First-principles data

With DFT (r2SCAN), we obtain for Sc2C (space group Fd-3m) a cell volume V of 852.2 Å³ and a number of formula units Z of 16.
With r²SCAN+rVV10, we obtain for Rb₃Pm₃ZrS₈ (space group R3̄m) a cell volume V (hexagonal axes, 45 atoms) of 1320 Å³.
With DFT (PBEsol), we obtain for TiMoCo6 (space group P4/mmm) a unit cell volume of 88.24 Å³ and a number of formula units Z of 1.
Calculations on Sr₂ZnAlIn₂ (space group P1) with r²SCAN+D3(BJ) yield a conventional cell volume of 158.1 Å³ and a number of formula units Z of 1.